Computed values

formula  symmetry  theory  result
RbIrTe2  P63/mmc  DFT-PBEsol  unit-cell volume (Z = 2) 229.4 Å³; volume per atom 28.68 Å³
NbTaSe$_5$  Pm, no. 6  DFT-r2SCAN  unit-cell volume 199.0 Å³; number of formula units Z 1
BaZnSb2  P4/nmm  HSE12s  unit-cell volume 243.3 Å³; number of atoms in the cell 8
Y2IrCuC  P4/mmm  MS0  unit-cell volume (5 atoms) 93.40 Å³; volume per atom 18.68 Å³
Co$_7$Mn  P$\bar{6}$m2, no. 187  MACE-MPA-0 (machine-learned potential)  unit-cell volume (8 atoms) 87.85 Å³; volume per atom 10.98 Å³
MgBa$_2$TeO$_6$  Fm$\bar{3}$m, no. 225  r2SCAN+rVV10  unit-cell volume 532.8 Å³; number of atoms in the cell 40; volume per atom 13.32 Å³
AlAgScLi  F$\bar{4}$3m, no. 216  MS2  unit-cell volume 269.0 Å³; number of atoms in the cell 16
Pt$_2$Ti$_2$Se$_5$Te$_3$  Pm, no. 6  rev-vdW-DF2  unit-cell volume 279.5 Å³; number of atoms in the cell 12
BiCa$_2$I  R$\bar{3}$m, no. 166  r2SCAN+rVV10  unit-cell volume (hexagonal axes) 421.2 Å³; number of formula units Z 3
Cu$_2$ClI  Pmc2$_1$, no. 26  GFN1-xTB (tight binding)  unit-cell volume 200.7 Å³; number of formula units Z 2
distrontium silicate  I4/mmm, no. 139  vdW-DF3-opt2  unit-cell volume (14 atoms) 168.0 Å³
Ni$_9$Fe$_2$Mn  P$\bar{3}$m1, no. 164  PET-OMat-S (machine-learned potential)  unit-cell volume 133.3 Å³; number of atoms in the cell 12; volume per atom 11.11 Å³
CuInClBr  Amm2  rev-vdW-DF2  unit-cell volume 181.2 Å³; number of formula units Z 2
Sc$_4$GeP$_2$Se  P4/mmm, no. 123  DFT-r2SCAN  unit-cell volume (8 atoms) 157.4 Å³
ScLi$_3$O$_3$  P6$_3$/mcm, no. 193  DFT-r2SCAN  unit-cell volume (14 atoms) 158.8 Å³
NbVCN  P3m1, no. 156  PET-OMat-S (machine-learned potential)  unit-cell volume (Z = 1) 40.04 Å³; volume per atom 10.01 Å³
V$_2$SiC  P6$_3$/mmc, no. 194  DFT-r2SCAN  unit-cell volume (8 atoms) 89.36 Å³; volume per atom 11.17 Å³
B20 RuGe  P2$_1$3, no. 198  MACE-MPA-0 (machine-learned potential)  unit-cell volume (8 atoms) 117.0 Å³
rhombohedral dibismuth triselenide  -  PBEsol+D3  unit-cell volume (hexagonal axes, 15 atoms) 406.1 Å³; volume per atom 27.08 Å³
Ag$_5$IrSc$_6$  Cmmm, no. 65  DFT-r2SCAN  unit-cell volume (24 atoms) 463.4 Å³
Zn$_5$CdS$_4$TeSe  Cm, no. 8  Stillinger-Weber (force field)  unit-cell volume (Z = 2) 543.4 Å³
InRh$_4$Mg$_5$  P4/mmm, no. 123  DFT-PBEsol  unit-cell volume (10 atoms) 160.2 Å³
C$_6$O$_3$N$_6$  P2$_1$/c, no. 14  r2SCAN+rVV10  unit-cell volume 738.6 Å³; number of formula units Z 4
VMn$_7$Ba$_{16}$O$_{32}$  C2/m, no. 12  r2SCAN+U  unit-cell volume 1656 Å³; number of atoms in the cell 112; volume per atom 14.79 Å³